{"compound": "Ni3Ge2", "space_group": "P-6m2", "method": "PET-OMat-S (machine-learned potential)", "unit cell volume (Z = 1) [Å³]": 65.82, "volume per atom [Å³]": 13.16}
{"compound": "ordered YSc1.5Al0.5N3", "space_group": "Cm", "method": "PBEsol", "unit cell volume [Å³]": 287.9, "number of atoms in the cell": 24}
{"compound": "BaLaCuSe3", "space_group": "Pnma", "method": "r2SCAN", "unit cell volume [Å³]": 675.6, "number of formula units Z": 4}
{"compound": "Na2LuScTe4", "space_group": "P2/m", "method": "r2SCAN", "unit cell volume [Å³]": 238.6, "number of formula units Z": 1}
{"compound": "Cs3BS2O", "space_group": "Pm", "method": "r²SCAN+D3(BJ)", "unit cell volume [Å³]": 637.6, "number of formula units Z": 2}
{"compound": "MgF2", "space_group": "C2/m", "method": "HSE06", "unit cell volume [Å³]": 307.0, "number of atoms in the cell": 24, "volume per atom [Å³]": 12.79}
{"compound": "Ra3TeF4", "space_group": "P4/mmm", "method": "r²SCANh", "unit cell volume (8 atoms) [Å³]": 210.8, "volume per atom [Å³]": 26.35}
{"compound": "ZrSiC2", "space_group": "P3m1", "method": "PET-OMat-S (machine-learned potential)", "unit cell volume (Z = 5) [Å³]": 270.9, "volume per atom [Å³]": 13.54}
{"compound": "Li2I3", "space_group": "R-3c", "method": "PBEsol", "unit cell volume (hexagonal axes, Z = 6) [Å³]": 863.3, "volume per atom [Å³]": 28.78}
{"compound": "Tl3VSeS3", "space_group": "R3m", "method": "r²SCAN+SOC", "unit cell volume (hexagonal axes) [Å³]": 667.5, "number of formula units Z": 3, "volume per atom [Å³]": 27.81}
{"compound": "K4SeTe", "space_group": "P4/mmm", "method": "PET-MAD-S 1.6 (machine-learned potential)", "unit cell volume [Å³]": 246.9, "number of formula units Z": 1}
{"compound": "MgHfAg4", "space_group": "Cmmm", "method": "r²SCAN+SOC", "unit cell volume [Å³]": 215.1, "number of atoms in the cell": 12, "volume per atom [Å³]": 17.93}
{"compound": "TiV3C2AsP", "space_group": "Cm", "method": "PET-OMat-S (machine-learned potential)", "unit cell volume (32 atoms) [Å³]": 380.5}
{"compound": "Ba2BiSbO6", "space_group": "R-3", "method": "HSE06", "unit cell volume (hexagonal axes) [Å³]": 468.6, "number of atoms in the cell": 30}
{"compound": "RhVO4 (rhodium vanadate)", "space_group": "Cmm2", "method": "r2SCAN", "unit cell volume [Å³]": 122.6, "number of atoms in the cell": 12}
{"compound": "ScWIr6", "space_group": "P4/mmm", "method": "r2SCAN", "unit cell volume [Å³]": 117.7, "number of formula units Z": 1}